Calculations on Zr$_{3}$GeTe$_{3}$ (I4$_{1}$32, cubic) with r²SCAN+rVV10 (remark: metallic, and in good metals electrons carry most of the heat) yield a ratio of bulk to shear moduli (K/G) of 1.49, a compressional wave velocity of 4.40 km/s, a transverse acoustic velocity of 2.62 km/s, an average acoustic velocity of 2.90 km/s, a Debye temp. of 293 K and a lower limit of lattice thermal conductivity of 0.62 W/(m·K).